Computed values

Q: What does r²SCAN give for Ta$_3$Ru$_4$Zn (space group P4/mmm, No. 123) (remark: metallic, and in good metals electrons carry most of the heat)?
A: The Pugh ratio (K/G) is 2.34, the longitudinal wave speed c$_L$ is 5.41 km/s, the v$_t$ is 2.82 km/s, the mean sound speed is 3.16 km/s, the T$_{Debye}$ is 381 K and the theoretical minimum κ$_L$ is 1.0 W/mK.

Q: What does r²SCAN give for orthorhombic Ca2Si (space group Pnma)?
A: The Pugh ratio (K/G) is 1.62, the longitudinal wave speed c$_L$ is 5.72 km/s, the v$_t$ is 3.33 km/s, the mean sound speed is 3.70 km/s, the T$_{Debye}$ is 364 K and the theoretical minimum κ$_L$ is 0.76 W/mK.

Q: What does r²SCAN give for Rb2Mg(SeO4)2·6H2O (space group P21/c)?
A: The Pugh ratio (K/G) is 2.68, the longitudinal wave speed c$_L$ is 3.73 km/s, the v$_t$ is 1.86 km/s, the mean sound speed is 2.09 km/s, the T$_{Debye}$ is 275 K and the theoretical minimum κ$_L$ is 0.81 W/mK.

Task: estimate the r2SCAN+rVV10 result for Ba$_2$AgP$_2$ (space group C2/m, No. 12).
Answer: Pugh ratio (K/G) 1.81, longitudinal wave speed c$_L$ 4.12 km/s, v$_t$ 2.33 km/s, mean sound speed 2.59 km/s, T$_{Debye}$ 255 K and theoretical minimum κ$_L$ 0.54 W/mK

Task: estimate the r²SCAN result for Sc10Ge3Te3 (space group P-62m) (remark: metallic, and in good metals electrons carry most of the heat).
Answer: Pugh ratio (K/G) 1.62, longitudinal wave speed c$_L$ 5.40 km/s, v$_t$ 3.14 km/s, mean sound speed 3.48 km/s, T$_{Debye}$ 374 K and theoretical minimum κ$_L$ 0.84 W/mK

Q: What does r²SCAN give for La$_3$IrPt$_2$Zn$_3$ (space group P-62m, No. 189) (remark: metallic, and in good metals electrons carry most of the heat)?
A: The Pugh ratio (K/G) is 3.15, the longitudinal wave speed c$_L$ is 3.55 km/s, the v$_t$ is 1.68 km/s, the mean sound speed is 1.89 km/s, the T$_{Debye}$ is 202 K and the theoretical minimum κ$_L$ is 0.50 W/mK.

Task: estimate the r²SCAN result for Ca$_3$Ga$_2$N$_4$ (space group C2/c, No. 15).
Answer: Pugh ratio (K/G) 1.65, longitudinal wave speed c$_L$ 7.05 km/s, v$_t$ 4.08 km/s, mean sound speed 4.53 km/s, T$_{Debye}$ 565 K and theoretical minimum κ$_L$ 1.5 W/mK

Task: estimate the r²SCAN result for BaAuO2 (space group C2/m).
Answer: Pugh ratio (K/G) 3.13, longitudinal wave speed c$_L$ 3.73 km/s, v$_t$ 1.77 km/s, mean sound speed 1.99 km/s, T$_{Debye}$ 226 K and theoretical minimum κ$_L$ 0.59 W/mK

Task: estimate the r²SCAN result for YbNiCu$_4$ (space group F-43m, No. 216) (remark: metallic, and in good metals electrons carry most of the heat).
Answer: Pugh ratio (K/G) 2.80, longitudinal wave speed c$_L$ 4.26 km/s, v$_t$ 2.09 km/s, mean sound speed 2.35 km/s, T$_{Debye}$ 293 K and theoretical minimum κ$_L$ 0.82 W/mK

Q: What does r2SCAN+U give for TiSb$_3$(PO$_4$)$_6$ (space group R3, No. 146)?
A: The Pugh ratio (K/G) is 1.30, the longitudinal wave speed c$_L$ is 5.58 km/s, the v$_t$ is 3.44 km/s, the mean sound speed is 3.80 km/s, the T$_{Debye}$ is 475 K and the theoretical minimum κ$_L$ is 1.2 W/mK.

Q: What does r²SCAN give for beta-tricadmium tellurate?
A: The Pugh ratio (K/G) is 2.97, the longitudinal wave speed c$_L$ is 5.14 km/s, the v$_t$ is 2.48 km/s, the mean sound speed is 2.79 km/s, the T$_{Debye}$ is 348 K and the theoretical minimum κ$_L$ is 0.99 W/mK.

Task: estimate the r²SCAN result for Ca$_2$RuP$_4$ (space group Pbca, No. 61).
Answer: Pugh ratio (K/G) 1.57, longitudinal wave speed c$_L$ 6.66 km/s, v$_t$ 3.91 km/s, mean sound speed 4.34 km/s, T$_{Debye}$ 481 K and theoretical minimum κ$_L$ 1.1 W/mK

Task: estimate the r²SCAN result for Ti$_3$PtGa$_2$ (space group P4/mmm, No. 123) (remark: metallic, and in good metals electrons carry most of the heat).
Answer: Pugh ratio (K/G) 1.68, longitudinal wave speed c$_L$ 5.54 km/s, v$_t$ 3.19 km/s, mean sound speed 3.54 km/s, T$_{Debye}$ 423 K and theoretical minimum κ$_L$ 1.1 W/mK

Q: What does r²SCAN give for Ca$_3$Au$_2$Sn (space group P4/mmm, No. 123) (remark: metallic, and in good metals electrons carry most of the heat)?
A: The Pugh ratio (K/G) is 1.97, the longitudinal wave speed c$_L$ is 3.51 km/s, the v$_t$ is 1.93 km/s, the mean sound speed is 2.15 km/s, the T$_{Debye}$ is 219 K and the theoretical minimum κ$_L$ is 0.48 W/mK.

Q: What does r²SCAN give for Ag$_4$SiP$_8$ (space group I4$_1$/a, No. 88)?
A: The Pugh ratio (K/G) is 2.02, the longitudinal wave speed c$_L$ is 5.31 km/s, the v$_t$ is 2.90 km/s, the mean sound speed is 3.23 km/s, the T$_{Debye}$ is 361 K and the theoretical minimum κ$_L$ is 0.87 W/mK.

Task: estimate the r²SCAN result for cubic double perovskite Sr$_2$MgTeO$_6$.
Answer: Pugh ratio (K/G) 1.46, longitudinal wave speed c$_L$ 6.78 km/s, v$_t$ 4.06 km/s, mean sound speed 4.49 km/s, T$_{Debye}$ 577 K and theoretical minimum κ$_L$ 1.5 W/mK

Q: What does r2SCAN+rVV10 give for Ba$_6$Te$_2$Se$_3$S (space group C2/m, No. 12)?
A: The Pugh ratio (K/G) is 1.73, the longitudinal wave speed c$_L$ is 3.69 km/s, the v$_t$ is 2.11 km/s, the mean sound speed is 2.34 km/s, the T$_{Debye}$ is 208 K and the theoretical minimum κ$_L$ is 0.39 W/mK.

Task: estimate the r²SCAN result for Sr2CuZn4Ga3 (space group P-4m2) (remark: metallic, and in good metals electrons carry most of the heat).
Answer: Pugh ratio (K/G) 2.40, longitudinal wave speed c$_L$ 4.02 km/s, v$_t$ 2.08 km/s, mean sound speed 2.33 km/s, T$_{Debye}$ 257 K and theoretical minimum κ$_L$ 0.62 W/mK

Task: estimate the r²SCAN result for EuDyCuS$_3$ (space group Pnma, No. 62).
Answer: Pugh ratio (K/G) 1.66, longitudinal wave speed c$_L$ 4.23 km/s, v$_t$ 2.45 km/s, mean sound speed 2.72 km/s, T$_{Debye}$ 292 K and theoretical minimum κ$_L$ 0.66 W/mK

Task: estimate the r²SCAN result for strontium diarsenate (space group C2/m, No. 12).
Answer: Pugh ratio (K/G) 2.71, longitudinal wave speed c$_L$ 5.21 km/s, v$_t$ 2.59 km/s, mean sound speed 2.91 km/s, T$_{Debye}$ 342 K and theoretical minimum κ$_L$ 0.90 W/mK

Q: What does r²SCAN give for LaAg4Al (space group Cmmm) (remark: metallic, and in good metals electrons carry most of the heat)?
A: The Pugh ratio (K/G) is 2.49, the longitudinal wave speed c$_L$ is 4.09 km/s, the v$_t$ is 2.09 km/s, the mean sound speed is 2.35 km/s, the T$_{Debye}$ is 255 K and the theoretical minimum κ$_L$ is 0.61 W/mK.

Q: What does r²SCAN give for RhPdB (space group Fdd2, No. 43) (remark: metallic, and in good metals electrons carry most of the heat)?
A: The Pugh ratio (K/G) is 3.60, the longitudinal wave speed c$_L$ is 5.67 km/s, the v$_t$ is 2.55 km/s, the mean sound speed is 2.88 km/s, the T$_{Debye}$ is 373 K and the theoretical minimum κ$_L$ is 1.1 W/mK.

Task: estimate the r2SCAN+U result for CaMnO$_2$ (space group Pmmn, No. 59).
Answer: Pugh ratio (K/G) 1.95, longitudinal wave speed c$_L$ 7.29 km/s, v$_t$ 4.02 km/s, mean sound speed 4.48 km/s, T$_{Debye}$ 578 K and theoretical minimum κ$_L$ 1.6 W/mK

Q: What does r²SCAN give for BaLa$_2$Ir (space group R3m, No. 160) (remark: metallic, and in good metals electrons carry most of the heat)?
A: The Pugh ratio (K/G) is 2.47, the longitudinal wave speed c$_L$ is 2.32 km/s, the v$_t$ is 1.19 km/s, the mean sound speed is 1.33 km/s, the T$_{Debye}$ is 115 K and the theoretical minimum κ$_L$ is 0.22 W/mK.